Simulation summary

1. AgIn(SO4)2 (R-3): r2SCAN ΔE_hull 14 meV per atom, cohesive energy (E_coh) 4.23 eV atom⁻¹, ρ_calc 4.67 g/cm3
2. Li3Nb2BiO9 (P-3m1): PBEsol E_f -2.0 eV atom⁻¹